Simulation summary

Q: What does HSE06 give for NaMg2GaS4 (I-42m)?
A: The computed Eg (direct) is 4.18 eV and the computed band gap including spin-orbit coupling is 4.17 eV.

Q: What does HSE06 give for Nd2O3 (P-3m1) (remark: 4f levels left out)?
A: The computed Eg (direct) is 5.67 eV.
In experiments on Nd2O3 (C-form, Ia-3), the optical gap is 4.0 eV (film, 298 K, UV absorption edge).

Task: estimate the HSE06 result for monoclinic Sr2LuWO6 (C2/m, #12).
Answer: computed Eg (direct) 1.29 eV

Q: What does r²SCAN+rVV10 give for Cs2NaTlBr6 (Fm-3m)?
A: The computed Eg (direct) is 1.28 eV and the computed band gap including spin-orbit coupling is 1.20 eV.